| compound | symmetry | theory | remark | result |
|---|---|---|---|---|
| B2 Cl9 Li3 | P2₁, monoclinic | r²SCAN+rVV10 | - | conventional cell volume 598.4 Å³; number of atoms in the cell 28 |
| Rh3Mg2In | P4/mmm | PET-MAD-S 1.6 (machine-learned potential) | - | conventional cell volume (Z = 1) 91.80 Å³; volume per atom 15.30 Å³ |
| F2 Hg7 O6 | C2, monoclinic | r²SCAN+D4 | - | unit cell volume 487.2 Å³; number of atoms in the cell 30 |
| B4 O7 Sr1 | Pmn2₁, orthorhombic | RPBE | - | unit cell volume (24 atoms) 213.4 Å³ |
| N5 Sc4 Ti1 | I4/mmm, tetragonal | DFT-r2SCAN | - | unit-cell volume (Z = 2) 218.6 Å³; volume per atom 10.93 Å³ |
| As2 S1 Sb2 Te5 | R3m, rhombohedral | rev-vdW-DF2 | - | unit cell volume (hexagonal axes) 872.1 Å³; number of formula units Z 3 |
| Br1 I3 Rb2 Sn1 | Immm, orthorhombic | PET-OMat-S (machine-learned potential) | - | unit cell volume 690.5 Å³; number of atoms in the cell 14 |
| Bi1 Nb1 O4 | P2/c, monoclinic | DFT-PBEsol | - | volume of the unit cell (Z = 2) 156.5 Å³; volume per atom 13.04 Å³ |
| F6 Ta1 Tl1 | R3̄m, rhombohedral | SevenNet-l3i5 (machine-learned potential) | - | unit-cell volume (hexagonal axes, 24 atoms) 454.6 Å³ |
| Au3 O4 P1 | P4̄3m, cubic | MS0 | - | unit cell volume (8 atoms) 117.9 Å³; volume per atom 14.73 Å³ |
| Ca3 Se4 Sn1 | Pmmm, orthorhombic | SCAN | - | unit-cell volume (Z = 1) 212.2 Å³; volume per atom 26.52 Å³ |
| Rh3Ga | I4/mmm | DFT-PBE | - | unit cell volume (Z = 2) 112.9 Å³ |
| C2 Ga13 | R3̄m, rhombohedral | PBE+D3(BJ) | - | unit cell volume (hexagonal axes, Z = 3) 890.8 Å³ |
| CaTiNb2N5 | P21/m | DFT-r2SCAN | - | cell volume V 908.6 Å³; number of atoms in the cell 72 |
| CuAu-I-type MnNi | - | DFT-PBEsol | doubtful: it relaxed to a cell whose proportions differ from the given one's by over 8% | unit cell volume (Z = 1) 21.92 Å³ |
| NiAs-type CuSn | P63/mmc | DFT-r2SCAN | - | unit-cell volume (4 atoms) 74.32 Å³ |